Computed values

formula, symmetry, system, theory, longest Se–neighbour distance in the first coordination sphere [Å], (010) out-of-plane strain [%]
MgCd3S2Se2, "Amm2, orthorhombic", -2.4% biaxial strain in the (010) plane, GGA-PBEsol, 2.601, 2.558